We ran HSE06 hybrid DFT on a random substitutional alloy of GeSe1.875O0.125 [I-42d] (remark: The cell didn't keep the structure that is given, since its atoms moved up to 0.9 Å from their sites, so its values are those of a distorted form) and found that its energy gap to the conduction band edge at the zone-boundary point k = (0.5, 0.5, 0) is 2.77 eV. We ran r2SCAN meta-GGA on FeCo2Ir9 [P4/mmm] and found that its Fe 3d electron count per atom (filled states) is 6.5, its occupied Fe 3d band centre relative to E_F is -3.67 eV, its Co 3d electron count per atom (filled states) is 7.6, its occupied Co 3d band centre relative to E_F is -2.95 eV, its Ir 5d electron count per atom (filled states) is 7.9 and its occupied Ir 5d band centre relative to E_F is -3.61 eV. We ran r²SCAN shifted to the HSE06 gap on CsKZnSn [P2_1/m] and found that its calculated absorption edge offset above E_g is 0.90 eV, its lowest photon energy with direct absorption coefficient α_dir ≥ 10 μm⁻¹ is 1.75 eV, its 589 nm absorption coefficient due to k-conserving transitions is 33 per μm and its maximum theoretical PV efficiency for a 0.5-micrometer-thick absorber (direct absorption only) is 7.1 %. We ran DFT (PBEsol) on Sr2CdSe3 [Immm] and found that its K_0 is 50 GPa. When amorphous Hf38Zr29La21Al12 oxide is calculated with r²SCAN+rVV10 (remark: a learned potential made the glass), the harmonic specific heat at 500 K is 0.406 J/g·K and the harmonic specific heat at 600 K is 0.419 J/g·K. We ran r2SCAN meta-GGA on Mg5ZrZn6 [Cmmm] and found that its imaginary part of the dielectric constant due to interband transitions at 3 eV is 15 and its imaginary part of the dielectric constant due to interband transitions at 5 eV is 3.5. We ran r2SCAN meta-GGA on Hf3WAl8 [R3m] and found that its rigidity modulus is 98.8 GPa, its Young's modulus E is 239 GPa, its Poisson's ratio (μ) is 0.21, its density is 7.89 g/cc, its bulk modulus B is 139 GPa and its universal anisotropy index A^U is 0.04. We ran r²SCAN+rVV10 shifted to the HSE06 gap on KNaCe2S4 [Imma] and found that its calculated absorption edge offset above E_g is 0.21 eV, its lowest photon energy with direct absorption coefficient α_dir ≥ 10 μm⁻¹ is 5.20 eV, its 589 nm absorption coefficient due to k-conserving transitions is 0.00 per μm and its maximum theoretical PV efficiency for a 0.5-micrometer-thick absorber (direct absorption only) is 8.4 %. We ran r²SCAN+rVV10 on a (001) slab of rubidium tetrathiomolybdate (Rb2MoS4) [Pnma] and found that its valence band maximum below the vacuum level is 5.17 eV. When NiIr [P-6m2] is calculated with r2SCAN meta-GGA, the imaginary part of the dielectric constant due to interband transitions at 3 eV is 18 and the imaginary part of the dielectric constant due to interband transitions at 5 eV is 6.2. When Sr2PtTeO6 [C2/m] is calculated with DFT (PBEsol), the frequency of the lowest Γ-point optical mode (negative values denote imaginary frequencies) is 103.8 1/cm, the mean clamped-ion dielectric constant is 5.094, the directionally averaged lattice thermal conductivity κ_L at room temperature is 7.366 W/(m·K), the directionally averaged lattice thermal conductivity at room temperature without isotope scattering is 7.393 W/(m·K) and the polarization-averaged long-wavelength refractive index is 2.257. We ran r2SCAN meta-GGA on ScHfNiCu [F-43m] and found that its Sc 3d projected DOS at the Fermi level (states/eV per Sc atom) is 0.51, its Hf 5d projected DOS at the Fermi level (states/eV per Hf atom) is 0.86, its Ni 3d projected DOS at the Fermi level (states/eV per Ni atom) is 0.42 and its Cu 3d projected DOS at the Fermi level (states/eV per Cu atom) is 0.11.